Computed values

With r2SCAN, we obtain for MnPd7Ge2 in No. 139 a logarithmic volume derivative of the magnetic moment of 0.19 and a bulk modulus (K) of 156 GPa.
With r2SCAN, we obtain for Ti4NbNi in No. 123 a logarithmic volume derivative of the magnetic moment of 4.23 and a bulk modulus (K) of 136 GPa.